At the PET-MAD-S 1.6 (machine-learned potential) level, Hg₂Zn₂SeSTe₂ (space group #6) shows a unit cell volume of 446.8 Å³ and a number of atoms in the cell of 16.

According to PBEsol, Zn₆Ga₂AlBN₈ (space group #1) has a unit cell volume of 237.8 Å³ and a number of atoms in the cell of 18.

At the GFN1-xTB (tight binding) level, GeSi4C (space group P3m1) shows a unit cell volume of 111.7 Å³ and a number of atoms in the cell of 6.

According to PET-MAD-S 1.6 (machine-learned potential), Nb2CN (space group Imm2) has a cell volume V of 90.02 Å³ and a number of formula units Z of 2.